Calculated properties

crystal & symmetry & case & functional & remark & result \\
\hline
C7H8P4Te & P21 & - & r²SCAN+D3(BJ) & - & direction-averaged hole mass m$_{h}$ (harmonic mean) 0.706 m₀ \\
Sr$_{2}$CaSnH$_{2}$ & Cmcm, no. 63 & - & r²SCAN+rVV10 & - & n-type DOS effective mass 0.34 m₀; effective conduction band density of states (300 K) 5e+18 per cm³; spacing of the two lowest CBs 0.62 eV; hole effective mass m$_{p}$* 1.2 m₀; density-of-states mass m$_{d}$* for holes 2.6 m₀; N$_{v}$ at room temperature 1e+20 per cm³ \\
As8Te3 & R-3m & -1.5% biaxial strain in the (0001) plane & r²SCAN+D3(BJ) & - & lattice constant a 3.824 Å; c-axis lattice parameter 62.65 Å; ρ 6.166 g/cm³; average nearest-neighbor distance ⟨d$_{NN}$⟩ 2.659 Å; smallest first-neighbour distance of tellurium 2.766 Å; distance from Te to its farthest first-shell neighbor 2.932 Å \\
Ca$_{4}$Pt$_{3}$Au(001) & P4/mmm, no. 123 & terminated by a half-occupied layer of PtAu, with 2 Ca beneath & DFT-r2SCAN & - & isotropic surface stress f (tensile positive) -0.2 N/m \\
C$_{7}$H$_{4}$Cl$_{5}$FOTi & P2$_{1}$/c, no. 14 & - & r²SCAN+rVV10 & - & energy above the hull (EAH) 193 meV/atom; cohesive energy 4.88 eV per atom; ρ 2.01 g/cm³ \\
SrSn$_{2}$S$_{4}$ & Pnma, no. 62 & - & r²SCAN+rVV10 & - & VB1–VB2 splitting 0.00 eV \\
MgBeSn2As4 & I-4 & Be vacancy & r²SCAN+rVV10 with HSE06 band edges & - & ZPL position for electron capture by a center of charge 0 0.66 eV; lattice reorganization energy λ (e⁻ capture, initial q = 0) 0.83 eV \\
K$_{3}$Ag$_{4}$F$_{12}$ & Im$\bar{3}$, no. 204 & - & DFT-r2SCAN & - & DOS at the Fermi level 0.28 per eV per atom \\
VNi3Al2 & P4/mmm & - & DFT-r2SCAN & - & V 3d partial density of states at the Fermi level per eV per V atom 0.94; Ni 3d partial density of states at the Fermi level per eV per Ni atom 0.49; Al 3p partial density of states at the Fermi level per eV per Al atom 0.20 \\
La2YPd2 & P4/mbm & - & DFT-r2SCAN & - & volume-specific absorption cross-section σ$_{abs}$/V of a small sphere in H₂O (400–700 nm) 20 μm²/μm³; volume-specific absorption cross-section σ$_{abs}$/V of a small sphere in H₂O (700–1350 nm) 5.4 μm²/μm³ \\
δ-Pd$_{2}$Al$_{3}$ & P$\bar{3}$m1, no. 164 & - & TPSS & - & computed electronic band gap 0.0 eV \\
a-As$_{40}$Te$_{33}$Se$_{27}$ (at.%) & - & - & r²SCAN with HSE06's shift & a learned potential made the glass & index of refraction at 1550 nm 3.668 \\